Calculated properties

- Ag13Pd2 (P-1): DFT (r2SCAN) energy of formation -0.04 eV per atom
- AsPO4 (Pnma): r²SCAN+rVV10 energy of formation -1.92 eV per atom
- Mo3ReSe4Te4 (Pm): r²SCAN+rVV10 energy of formation -0.37 eV per atom
- AgPt3Y4 (Pm): DFT (r2SCAN) energy of formation -1.10 eV per atom
- C4H13Cl2N5O2 (C2/c): r²SCAN+rVV10 energy of formation -0.54 eV per atom
- Rh3Hf2Y (P4/mmm): DFT (r2SCAN) energy of formation -0.91 eV per atom
- AlNiCa2O5 (Ima2): DFT (r2SCAN) energy of formation -2.67 eV per atom
- Ga5Ge2 (C2/m): DFT (r2SCAN) energy of formation 0.03 eV per atom